Calculated properties

Crystal; Symmetry; System; experiment; Functional; Sommerfeld parameter γ [mJ/(mol K²)]
Cr3Si-type Mo3Al; -; -; -; PBEsol+DMFT; 4.536
tetragonal Sc3CoCu2; #123; on the lattice of Sc3CoAu2; -; PBEsol+DMFT; 17.022
tetragonal NbTiPt6; #123; on the lattice of NbCrPt6; -; PBEsol+DMFT; 23.496
Pd; -; -1.6% biaxial strain in the (110) plane; unstrained Pd (Fm-3m): Sommerfeld coefficient = 9.42 mJ/(mol K²) (low-temperature calorimetry); PBEsol+DMFT; 6.357
monoclinic AgNiI4; #5; +4.5% shear strain between [010] and [100]; -; PBEsol+DMFT; 24.534
tetragonal LaRuFeSi2; #119; -; -; PBEsol+DMFT; 8.575
Co4Ni; -; slab model of the (110) surface, about 8 Å thick ({210} on the underlying cubic axes); -; PBEsol+DMFT; 124.95
hexagonal Hf2FeN; #194; on the lattice of Hf2GaN; -; PBEsol+DMFT; 14.600